| formula | space group | method | result |
|---|---|---|---|
| Cd3Pt4Ga | I4/mmm | DFT-PBEsol | volume of the conventional unit cell 258.0 Å³; number of atoms in the cell 16 |
| Li2CoGe | F-43m, no. 216 | DFT-r2SCAN | volume of the conventional unit cell (16 atoms) 205.4 Å³ |
| Ba6SnS8 | Fm-3m | PET-MAD-S 1.6 (machine-learned potential) | volume of the conventional unit cell (60 atoms) 2011 Å³ |
| OsP6O12 | R-3, no. 148 | r²SCAN+D3(BJ) | volume of the conventional unit cell (hexagonal axes) 805.5 Å³; number of formula units Z 3 |
| Si2CN4 | Aea2 | DFT-HSE06 | volume of the conventional unit cell (Z = 4) 370.4 Å³ |
| SrCr2Sn3 | P21212, no. 18 | DFT-PBE | volume of the conventional unit cell (Z = 2) 299.8 Å³; volume per atom 24.98 Å³ |
| CaRuZn | Imma, no. 74 | r²SCAN+SOC | volume of the conventional unit cell (Z = 4) 215.7 Å³ |
| Ta4InB4 | Immm, no. 71 | DFT-r2SCAN | volume of the conventional unit cell (Z = 4) 462.6 Å³ |
| Mg2Ti2Zr | I4/mmm, no. 139 | DFT-HSE06 | volume of the conventional unit cell 204.1 Å³; number of formula units Z 2 |
| ZnAs | Pbca | DFT-HSE06 | volume of the conventional unit cell 312.8 Å³; number of formula units Z 8 |
| CrTe2F | R-3m, no. 166 | DFT-PBEsol | volume of the conventional unit cell (hexagonal axes) 296.2 Å³; number of atoms in the cell 12 |
| MgPd2Sn | Fm-3m, no. 225 | DFT-HSE06 | volume of the conventional unit cell (16 atoms) 267.4 Å³ |
| Sc2NbB6 | P6/mmm, no. 191 | DFT-PBEsol | volume of the conventional unit cell 84.81 Å³; number of atoms in the cell 9 |
| YMnFeGe2 | I-4m2, no. 119 | DFT-PBEsol | volume of the conventional unit cell (Z = 2) 158.2 Å³ |
| LaNiIr2 | R-3m, no. 166 | DFT-r2SCAN | volume of the conventional unit cell (hexagonal axes, Z = 9) 623.9 Å³ |
| Sc2PBi | R-3m, no. 166 | DFT-PBEsol | volume of the conventional unit cell (hexagonal axes, 12 atoms) 260.6 Å³; volume per atom 21.71 Å³ |